Computed values

When Pt5Ti3 in Ibam is calculated with PBE, the total spin moment is 0.00 μB per formula unit.
When MoNiCaO6 in P-1 is calculated with r2SCAN+U, the total spin moment is 0.00 μB per formula unit.
We ran r2SCAN on Al2ScYO6 in P2_1/m and found that its total spin moment is 0.00 μB per formula unit.
When AlGe8Sb in R3m is calculated with r2SCAN+rVV10, the total spin moment is 0.00 μB per formula unit.
When VMnNaF6 in P4_2nm is calculated with r2SCAN+U (remark: the magnetic order is undecided), the total spin moment is 0.00 μB per formula unit.
We ran r2SCAN on LiBiO2 in Pmn21 and found that its total spin moment is 0.00 μB per formula unit.
When Ga2Co3La5 in I2_13 is calculated with PBE, the total spin moment is 0.00 μB per formula unit.
When BiCo2F9 in P321 is calculated with AM05 (remark: another spin order may be lower), the total spin moment is 7.96 μB per formula unit.
We ran r2SCAN on Mg6Li2Si3 in Immm and found that its total spin moment is 0.00 μB per formula unit.
When Fe3CoPd4 in C2/m is calculated with r2SCAN, the total spin moment is 12.71 μB per formula unit.
We ran r2SCAN on Os2MnGa in Fm-3m and found that its total spin moment is 0.00 μB per formula unit.
We ran r2SCAN on ScHfN2 in P63/mmc (remark: the magnetic order is undecided) and found that its total spin moment is 0.21 μB per formula unit.